We ran r2SCAN+rVV10 on C14H11NO2 (P-1, No. 2) and found that its cell volume is 518.6 Å³, its number of formula units Z is 2 and its volume per atom is 9.260 Å³.
We ran SevenNet-0 (machine-learned potential) on PbCdTe2 (I4/mcm, No. 140) and found that its volume of the conventional unit cell is 507.8 Å³, its number of atoms in the cell is 16 and its volume per atom is 31.74 Å³.
When Dy3Pd2Ni (P2_1/m, No. 11) is calculated with DFT-PBE, the unit cell volume (Z = 2) is 258.8 Å³ and the volume per atom is 21.57 Å³.
When Ni2CuSn (Amm2, No. 38) is calculated with DFT-PBEsol, the unit cell volume (16 atoms) is 205.2 Å³.
We ran MACE-MPA-0 (machine-learned potential) on Mn2Co4AlSn (C2/m) and found that its unit cell volume is 201.1 Å³, its number of atoms in the cell is 16 and its volume per atom is 12.57 Å³.
We ran DFT-r2SCAN on NaSmAu4 (F-43m, No. 216) and found that its unit cell volume is 491.5 Å³, its number of formula units Z is 4 and its volume per atom is 20.48 Å³.
When RhPt3 (Pm-3m) is calculated with SCAN+rVV10, the cell volume V (Z = 1) is 57.58 Å³ and the volume per atom is 14.39 Å³.
We ran DFT-PBEsol on PtAu2Zn (Cmm2, No. 35) and found that its unit-cell volume is 124.4 Å³ and its number of atoms in the cell is 8.
We ran EAM (force field) on Co2PtNi9 (P4/mmm, No. 123) and found that its cell volume V is 133.2 Å³, its number of atoms in the cell is 12 and its volume per atom is 11.10 Å³.
When Ta4Si2C5 (R-3m, No. 166) is calculated with DFT-PBEsol, the unit cell volume (hexagonal axes) is 370.6 Å³ and the number of formula units Z is 3.
We ran DFT-PBEsol on InGa4P2As3 (R3m) and found that its cell volume (hexagonal axes) is 680.0 Å³, its number of formula units Z is 3 and its volume per atom is 22.67 Å³.
When Ni5Ir3 (Cmmm) is calculated with DFT-PBEsol, the unit cell volume (16 atoms) is 189.3 Å³ and the volume per atom is 11.83 Å³.
When Mn3Ir (P6_3/mmc, No. 194) is calculated with DFT-r2SCAN, the cell volume is 113.0 Å³ and the number of formula units Z is 2.
When AlGa (P-6m2, No. 187) is calculated with TPSS, the unit cell volume is 33.92 Å³ and the number of formula units Z is 1.
We ran r2SCAN+rVV10 on Ge2SiP4 (C2/m, No. 12) and found that its unit cell volume (28 atoms) is 608.4 Å³ and its volume per atom is 21.73 Å³.
When BaNiAs (P2_1/c, No. 14) is calculated with DFT-r2SCAN, the volume of the unit cell is 292.0 Å³ and the number of formula units Z is 4.
When Ni5SiAs (P4/mmm, No. 123) is calculated with DFT-HSE06, the volume of the unit cell (Z = 1) is 80.36 Å³.
We ran r2SCAN+U+rVV10 on Fe2Cr3O12 (R-3, No. 148) and found that its cell volume (hexagonal axes) is 1480 Å³ and its number of atoms in the cell is 102.
When V3Mo (Immm, No. 71) is calculated with DFT-PBEsol, the cell volume (Z = 2) is 108.1 Å³.
We ran DFT-PBEsol on delta-TiH2 (Fm-3m) and found that its volume of the conventional unit cell (12 atoms) is 83.79 Å³.
When CaO (P63/mmc) is calculated with DFT-PBEsol, the cell volume is 54.30 Å³ and the number of formula units Z is 2.
When CdTi(BO3)2 (R-3c) is calculated with DFT-r2SCAN, the unit-cell volume (hexagonal axes, 60 atoms) is 612.0 Å³.
We ran MACE-MPA-0 (machine-learned potential) on Cu2CdSnO4 (P-3m1) and found that its conventional cell volume is 119.8 Å³ and its number of formula units Z is 1.
When Ca4Ti4O11 (P1) is calculated with DFT-r2SCAN, the unit cell volume is 225.5 Å³ and the number of formula units Z is 1.